TaCo2 (Fd-3m, no. 227) was studied in r2SCAN, where its magnetic moment equals 3.12 μB per formula unit.
Within r2SCAN, TiVO4 (I41md, no. 109) is found to have a magnetic moment of 1.00 μB per formula unit.
CaPbF6 (R-3, no. 148) was studied in r2SCAN, where its magnetic moment equals 0.00 μB per formula unit.
Within r2SCAN, Y6Fe2In (Immm, no. 71) is found to have a magnetic moment of 2.03 μB per formula unit.
TbSn3Bi5 (P4/mmm, no. 123) was studied in r2SCAN+rVV10 (remark: 4f moments left out), where its magnetic moment equals 0.00 μB per formula unit.
Within r2SCAN+rVV10, Ni6SnTeSe (I4mm) (remark: the magnetic order is undecided) is found to have a magnetic moment of 0.23 μB per formula unit.
Cs4LiNi3O8 (Amm2, no. 38) was studied in r2SCAN (remark: the magnetic order is undecided), where its magnetic moment equals 0.00 μB per formula unit.
Within r2SCAN+rVV10, TlWSe2Cl (Pca21, no. 29) is found to have a magnetic moment of 0.00 μB per formula unit.
CsYMgTe3 (Cmcm, no. 63) was studied in r2SCAN, where its magnetic moment equals 0.00 μB per formula unit.
Within HSE06, PtSe (P42/mmc, no. 131) is found to have a magnetic moment of 0.00 μB per formula unit.
Cs3K2NaSb2 (P3m1, no. 156) was studied in PBE, where its magnetic moment equals 0.00 μB per formula unit.
Within r2SCANh, PbZrO4 (P2/c) is found to have a magnetic moment of 0.00 μB per formula unit.
YZn2MoO6 (Pca21, no. 29) was studied in r2SCAN (remark: the magnetic order is undecided), where its magnetic moment equals 0.46 μB per formula unit.
Within r2SCAN, Li3Mg2Cu2Al (I-4m2, no. 119) is found to have a magnetic moment of 0.00 μB per formula unit.
Heusler Co2VSi was studied in r2SCAN, where its magnetic moment equals 3.0 μB per formula unit.
Within r2SCAN, Pt3RuNi4 (Pmm2) (remark: another spin order may be lower) is found to have a magnetic moment of 3.69 μB per formula unit.
Co3Ta4Se12 (P-1, no. 2) was studied in r2SCAN+rVV10 (remark: the magnetic order is undecided), where its magnetic moment equals 1.00 μB per formula unit.
Sc18Sn4N17 (P-3m1, no. 164) was studied in r2SCAN+rVV10, where its magnetic moment equals 0.00 μB per formula unit.
YCrO4F (C2/m, no. 12) was studied in r2SCAN+U, where its magnetic moment equals 0.00 μB per formula unit.
Within optB86b-vdW, alpha-PbO2 (Pbcn, no. 60) is found to have a magnetic moment of 0.00 μB per formula unit.
NbMoCo4 (P-3m1, no. 164) was studied in r2SCAN (remark: doubtful; another spin order may be lower), where its magnetic moment equals 6.26 μB per formula unit.
Cu3O2F2 (P21/c, no. 14) was studied in r2SCAN+U, where its magnetic moment equals 0.00 μB per formula unit.
Within PBEsol, LiOsF6 (R-3) (remark: other calculations of this phase find no net moment) is found to have a magnetic moment of 3.00 μB per formula unit.
ZrOs (Pm-3m, no. 221) was studied in PBE, where its magnetic moment equals 0.00 μB per formula unit.